Co$_{4}$B$_{6}$O$_{13}$ (space group I-43m) / r2SCAN+U / vibrational entropy (50 K) 7 J/(mol K) / vibrational entropy (100 K) 46 J/(mol K) / vibrational entropy (200 K) 152 J/(mol K) / vibrational entropy (298 K) 260 J/(mol K) / vibrational entropy (600 K) 540 J/(mol K) / vibrational entropy (1000 K) 798 J/(mol K)